First-principles data

We ran r2SCAN on intermetallic LiRa5Au (P-6m2) and found that its volume of the conventional unit cell is 395.4 Å³ and its number of formula units Z is 1.
When AuBO2 (P3m1) is calculated with PBE, the volume of the conventional unit cell is 40.85 Å³ and the number of formula units Z is 1.
We ran SevenNet-0 (machine-learned potential) on intermetallic Ba3ScPt4 (P4/mmm) and found that its volume of the conventional unit cell is 207.8 Å³ and its number of formula units Z is 1.
When the lead oxide PbO (P4/ncc) is calculated with HSE06+D3, the volume of the conventional unit cell (40 atoms) is 862.8 Å³.
When the zirconium tungsten carbide Zr2W2C3 (R-3m) is calculated with PBEsol, the volume of the conventional unit cell (hexagonal axes) is 260.7 Å³ and the number of formula units Z is 3.
We ran r2SCAN on La3Cu3Bi4 (I-43d) and found that its volume of the conventional unit cell is 1025 Å³ and its number of formula units Z is 4.
When the rhodium tantalum oxide RhTaO4 (Pnc2) is calculated with r2SCAN, the volume of the conventional unit cell (Z = 2) is 132.8 Å³ and the volume per atom is 11.07 Å³.
When Ta2CN (Cmc2_1) is calculated with OFR2, the volume of the conventional unit cell is 177.2 Å³, the number of formula units Z is 4 and the volume per atom is 11.08 Å³.